Simulation summary

| Crystal | Symmetry | Method | Remark | Magnetic moment [μB/formula unit] |
|---|---|---|---|---|
| Mg2MnCdSeTe3 | Pm | r2SCANh | not the ground state | 5.00 |
| ZnCdCu2F8 | I422 | PBEsol+U | another spin order may be lower | 2.00 |
| CaAgSe2 | R3m | DFT (r2SCAN) | - | 0.00 |
| CaNiAs2O7 | P21/c | r2SCAN+U | - | 0.00 |